Calculated properties

Formula; Space group; System; Theory; Result
Pd6Pt3Ga; P2_1/m; -; r2SCAN meta-GGA; Fermi-level density of states 1.10 per eV per atom
UCrC2; Pnma; Si_C defect (6-fold site), on 1 of 16 sublattice sites; r2SCAN meta-GGA; substitution energy E_sub 2.34 eV